We ran r2SCAN+rVV10 on PuNa2Se3 [No. 12] and found that its volume is 26 Å³/atom.
We ran DFT (PBEsol) on Zr2Ru3PdSi3 [Amm2] and found that its lowest optical phonon at the zone centre (negative if imaginary) is 98.86 cm⁻¹.